First-principles data

With r2SCAN+rVV10, we obtain for C6H22Cl4N2Sn (P-1) a convex hull distance ΔE_hull of 75 meV per atom, a cohesive energy per atom of 3.71 eV/atom, a mass per unit volume of 1.77 g/cm³ and a formation energy E_f calculated with spin–orbit coupling (SOC) of -0.400 eV/atom.
With r2SCAN+rVV10, we obtain for C12H25NO13 (P1) a convex hull distance ΔE_hull of 193 meV per atom, a cohesive energy per atom of 4.40 eV/atom and a mass per unit volume of 1.66 g/cm³.
Calculations on monoclinic UY2Tl2S6 (#12) with r2SCAN+rVV10 yield a convex hull distance ΔE_hull of 31 meV per atom, a cohesive energy per atom of 5.16 eV/atom, a mass per unit volume of 5.46 g/cm³ and a formation energy E_f calculated with spin–orbit coupling (SOC) of -1.694 eV/atom.
Calculations on orthorhombic PaI2Br2 (#65) with r2SCAN+rVV10 yield a convex hull distance ΔE_hull of 54 meV per atom, a cohesive energy per atom of 3.90 eV/atom, a mass per unit volume of 5.37 g/cm³ and a formation energy E_f calculated with spin–orbit coupling (SOC) of -1.346 eV/atom.